{"formula": "Zr4Ru3Rh", "sg": "Pmmm, No. 47", "xc": "r²SCAN", "real relative permittivity (n² − k²) at 633 nm": 1.4, "imaginary part of the dielectric constant at a wavelength of 633 nm": 18}
{"formula": "Y8Ge3Te4S", "sg": "R-3m, No. 166", "xc": "r2SCAN+rVV10", "real relative permittivity (n² − k²) at 633 nm": 6.6, "imaginary part of the dielectric constant at a wavelength of 633 nm": 11}
{"formula": "Au5SnGe", "sg": "P4/mmm", "xc": "r²SCAN", "real relative permittivity (n² − k²) at 633 nm": -12, "imaginary part of the dielectric constant at a wavelength of 633 nm": 22}
{"formula": "SrCa2YPt", "sg": "P4/mmm", "xc": "r²SCAN", "real relative permittivity (n² − k²) at 633 nm": -6.0, "imaginary part of the dielectric constant at a wavelength of 633 nm": 13}
{"formula": "NdZn2", "sg": "Imma, No. 74", "xc": "r²SCAN", "real relative permittivity (n² − k²) at 633 nm": -4.9, "imaginary part of the dielectric constant at a wavelength of 633 nm": 18}
{"formula": "La2RhSn2", "sg": "C2/m, No. 12", "xc": "r²SCAN", "real relative permittivity (n² − k²) at 633 nm": 5.6, "imaginary part of the dielectric constant at a wavelength of 633 nm": 16}
{"formula": "In3Ga8", "sg": "Immm, No. 71", "xc": "r²SCAN", "real relative permittivity (n² − k²) at 633 nm": -26, "imaginary part of the dielectric constant at a wavelength of 633 nm": 38}
{"formula": "Ti3Co2Sn3", "sg": "P-62m, No. 189", "xc": "r²SCAN", "real relative permittivity (n² − k²) at 633 nm": 5.4, "imaginary part of the dielectric constant at a wavelength of 633 nm": 23}